Simulation summary

| Compound | Symmetry | Case | Theory | Remark | Result |
|---|---|---|---|---|---|
| monoclinic Li₃Dy₂ErSe₆ | C2/m | - | DFT (r2SCAN) | 4f levels left out | formation energy relative to the convex hull 0.0 meV per atom; volumetric mass density 5.95 g/cm^3 |
| orthorhombic BaSrCdLaTe₄ | Imma | Imma-type order, 100% pairs of dissimilar atoms | DFT (r2SCAN) | - | volumetric mass density 5.694 g/cm^3; mean nearest-neighbor separation 3.220 Å; unit-cell parameter a 9.261 Å; cell length b 13.30 Å; cell parameter along the c axis 9.346 Å |
| AlPuF6 | Fm-3m | - | r²SCAN+U | - | formation energy relative to the convex hull 94 meV per atom; volumetric mass density 4.63 g/cm^3 |
| Sc2O2S | Fddd | - | hybrid DFT (HSE06) | - | calculated band gap 3.73 eV |
| tetragonal Mg₂AuAg | P4/mmm | - | DFT (r2SCAN) | - | intrinsic resistivity at 300 K 5.0 μΩ cm |
| orthorhombic Sr₂InN | Cmcm | - | r²SCAN+rVV10 | - | second-order elastic constant C11 82.5 GPa; second-order elastic constant C12 17.7 GPa; second-order elastic constant C13 20.3 GPa; second-order elastic constant C22 62.8 GPa; second-order elastic constant C23 28.9 GPa; second-order elastic constant C33 95.2 GPa |
| monoclinic sodium yttrium chloride | - | - | hybrid DFT (HSE06) | - | calculated direct band gap 6.66 eV; calculated electronic band gap Eg with SOC included 6.63 eV |
| cubic BaSnB₁₂ | Fm3̄m | - | DFT (r2SCAN) | - | bulk modulus B 153 GPa |
| NZP (sodium zirconium phosphate) | - | - | DFT (r2SCAN) | - | u_rms,∥c(Na, 298 K) 0.102 Å; rms vibrational amplitude of sodium in a direction perpendicular to c at 298 K 0.199 Å; u_rms,∥c(Zr, 298 K) 0.065 Å; rms vibrational amplitude of zirconium in a direction perpendicular to c at 298 K 0.069 Å; u_rms,∥c(P, 298 K) 0.080 Å; rms vibrational amplitude of phosphorus in a direction perpendicular to c at 298 K 0.070 Å |
| monoclinic TiSi₂O₆ | C2/c | aluminum atom occupying a silicon lattice site (Al(Si)) | hybrid DFT (HSE06) | further charges may be stable | trap level Et − Ev (1−/0) 0.82 eV; trap depth Ec − Et (1−/0) 4.40 eV |
| Tl2CrO4 | Pnma | - | DFT (r2SCAN) | - | Vzz at the Cr nucleus 1.10 ×10²¹ V/m²; (Vxx − Vyy)/Vzz at the Cr site 0.33; Cr NQCC (absolute value) 4.00 MHz; Cr NQR frequency ν_NQR (highest line) 2.04 MHz |
| trigonal Ba₂Ni₃CuSi₂ | P3m1 | - | DFT (r2SCAN) | - | second-order elastic constant C11 168 GPa; second-order elastic constant C12 61.5 GPa; second-order elastic constant C13 30.7 GPa; second-order elastic constant C33 124 GPa; second-order elastic constant C44 12.9 GPa; second-order elastic constant C14 -0.2 GPa |